{"formula": "CsAuBrCl2", "sg": "I4/mmm", "xc": "r2SCAN meta-GGA", "conventional cell volume [Å³]": 646.6, "number of atoms in the cell": 20}
{"formula": "Se₄Sn₃Te₂", "sg": "No. 156", "xc": "HSE06+D3(BJ)", "unit cell volume [Å³]": 237.2, "number of formula units Z": 1}
{"formula": "lanthanum tantalum niobium oxide La₂TaNbO₈", "sg": "No. 5", "xc": "GGA-PBEsol", "unit cell volume [Å³]": 323.9, "number of formula units Z": 2, "volume per atom [Å³]": 13.50}
{"formula": "francium lutetium selenide FrLuSe₂", "sg": "No. 166", "xc": "PET-MAD-S 1.6 (machine-learned potential)", "unit cell volume (hexagonal axes, 12 atoms) [Å³]": 391.4}
{"formula": "CaMgCr4O8", "sg": "F-43m", "xc": "rigid-ion Morse (force field)", "remark": "not the ground state", "unit cell volume [Å³]": 640.0, "number of formula units Z": 4}
{"formula": "intermetallic SrMg₅Bi₄", "sg": "No. 164", "xc": "r2SCAN meta-GGA", "volume of the unit cell (10 atoms) [Å³]": 298.9, "volume per atom [Å³]": 29.89}
{"formula": "TiNi5Sb", "sg": "P4/mmm", "xc": "HSE06 hybrid DFT", "volume of the unit cell (7 atoms) [Å³]": 92.03, "volume per atom [Å³]": 13.15}
{"formula": "Ar", "sg": "Pm-3n", "xc": "rVV10", "unit-cell volume [Å³]": 291.1, "number of atoms in the cell": 8}
{"formula": "sodium nickel copper arsenide Na₂NiCuAs₂", "sg": "No. 187", "xc": "GGA-PBEsol", "volume of the unit cell [Å³]": 118.2, "number of atoms in the cell": 6}
{"formula": "indium aluminum antimonide In₂AlSb₃", "sg": "No. 156", "xc": "MACE-MPA-0 (machine-learned potential)", "volume of the conventional unit cell (12 atoms) [Å³]": 407.7}
{"formula": "Hg₄Se₂SnTe₃", "sg": "No. 166", "xc": "r2SCAN meta-GGA", "volume of the unit cell (hexagonal axes) [Å³]": 813.1, "number of formula units Z": 3}
{"formula": "LuCrPoO6", "sg": "P-31c", "xc": "r2SCAN meta-GGA", "conventional cell volume [Å³]": 225.0, "number of atoms in the cell": 18, "volume per atom [Å³]": 12.50}
{"formula": "Co3Pd", "sg": "P63/mmc", "xc": "r2SCAN meta-GGA", "volume of the unit cell (Z = 2) [Å³]": 95.12, "volume per atom [Å³]": 11.89}
{"formula": "Co5As2", "sg": "P63cm", "xc": "r2SCAN meta-GGA", "unit cell volume (Z = 6) [Å³]": 485.9, "volume per atom [Å³]": 11.57}
{"formula": "intermetallic Ru₇IrNi₂", "sg": "No. 156", "xc": "GGA-PBEsol", "volume of the unit cell [Å³]": 129.2, "number of atoms in the cell": 10}
{"formula": "tantalum tungsten nitride TaWN", "sg": "No. 129", "xc": "r2SCAN meta-GGA", "unit cell volume (Z = 2) [Å³]": 74.90, "volume per atom [Å³]": 12.48}
{"formula": "Zr7NbN8", "sg": "Fm-3m", "xc": "r2SCAN meta-GGA", "cell volume V [Å³]": 760.3, "number of atoms in the cell": 64, "volume per atom [Å³]": 11.88}
{"formula": "WS2", "sg": "Pmn21", "xc": "PBE+D3(BJ)", "unit cell volume (Z = 4) [Å³]": 213.2}
{"formula": "Pd8Pb2Bi", "sg": "C2/m", "xc": "r2SCAN meta-GGA", "cell volume V (Z = 2) [Å³]": 386.3}
{"formula": "copper indium gallium selenide Cu₂InGaSe₄", "sg": "No. 39", "xc": "GGA-PBE", "conventional cell volume [Å³]": 774.7, "number of formula units Z": 4, "volume per atom [Å³]": 24.21}
{"formula": "titanium hafnium niobium carbide TiHf₂NbC₄", "sg": "No. 12", "xc": "PET-OMat-S (machine-learned potential)", "conventional cell volume [Å³]": 186.6, "number of formula units Z": 2, "volume per atom [Å³]": 11.66}
{"formula": "PdInSn", "sg": "F-43m", "xc": "r2SCAN meta-GGA", "unit cell volume [Å³]": 265.2, "number of atoms in the cell": 12}
{"formula": "intermetallic Hg₃Cd", "sg": "No. 194", "xc": "r2SCAN+rVV10", "cell volume [Å³]": 184.5, "number of atoms in the cell": 8}
{"formula": "brookite TiO2", "sg": "Pbca", "xc": "r2SCAN meta-GGA", "cell volume [Å³]": 257.3, "number of atoms in the cell": 24, "volume per atom [Å³]": 10.72}
{"formula": "sodium zirconium oxide (Na₂ZrO₃)", "sg": "No. 12", "xc": "r2SCAN meta-GGA", "volume of the conventional unit cell [Å³]": 297.8, "number of atoms in the cell": 24}
{"formula": "anti-Ruddlesden–Popper Ca4As2O", "sg": "I4/mmm", "xc": "SevenNet-l3i5+D3(BJ) (machine-learned potential)", "cell volume V (14 atoms) [Å³]": 309.8, "volume per atom [Å³]": 22.13}
{"formula": "cesium rubidium tantalum telluride CsRb₂TaTe₅", "sg": "No. 8", "xc": "r2SCAN+rVV10", "volume of the conventional unit cell [Å³]": 743.9, "number of atoms in the cell": 18}
{"formula": "zinc manganese germanide ZnMnGe", "sg": "No. 129", "xc": "PET-OMat-S (machine-learned potential)", "remark": "not the ground state", "volume of the unit cell [Å³]": 89.04, "number of formula units Z": 2}
{"formula": "S₃SeTi₂", "sg": "No. 164", "xc": "r2SCAN+rVV10", "volume of the unit cell [Å³]": 240.1, "number of atoms in the cell": 12}
{"formula": "M-dysprosium orthotantalate", "xc": "r2SCAN meta-GGA", "unit cell volume [Å³]": 293.0, "number of atoms in the cell": 24, "volume per atom [Å³]": 12.21}
{"formula": "hexagonal hafnium diboride", "xc": "GGA-PBE", "unit-cell volume [Å³]": 29.87, "number of formula units Z": 1, "volume per atom [Å³]": 9.958}
{"formula": "NbTaV", "sg": "Imma", "xc": "GGA-PBEsol", "unit cell volume (Z = 4) [Å³]": 199.0, "volume per atom [Å³]": 16.58}